Calculated properties

r2SCAN shifted to the HSE06 gap gives Cu6 Ge1 Se8 W1 in P6<sub>3</sub>mc a theoretical absorption threshold measured from the band-gap energy of 0.02 eV, a direct absorption onset at α = 10 μm⁻¹ of 2.15 eV, an α<sub>dir</sub>(589 nm) of 8.9 per μm and a η<sub>max</sub> of an ideal 0.5 μm thick solar cell (direct transitions only) of 32.4 %. r2SCAN+rVV10 shifted to the HSE06 gap gives Cs1 Mn1 Se2 in C2/c a theoretical absorption threshold measured from the band-gap energy of 0.05 eV, a direct absorption onset at α = 10 μm⁻¹ of 1.60 eV, an α<sub>dir</sub>(589 nm) of 3.7 per μm and a η<sub>max</sub> of an ideal 0.5 μm thick solar cell (direct transitions only) of 31.1 %. r2SCAN shifted to the HSE06 gap with spin–orbit coupling predicts that Bi2 Np1 O8 Tl1 in C2/m has a theoretical absorption threshold measured from the band-gap energy of 0.15 eV, a direct absorption onset at α = 10 μm⁻¹ of 1.53 eV, an α<sub>dir</sub>(589 nm) of 6.3 per μm and a η<sub>max</sub> of an ideal 0.5 μm thick solar cell (direct transitions only) of 27.8 %. r2SCAN+rVV10 shifted to the HSE06 gap gives Ca1 Se6 Sn4 in P1 a theoretical absorption threshold measured from the band-gap energy of 0.36 eV, a direct absorption onset at α = 10 μm⁻¹ of 1.40 eV, an α<sub>dir</sub>(589 nm) of 36 per μm and a η<sub>max</sub> of an ideal 0.5 μm thick solar cell (direct transitions only) of 20.6 %.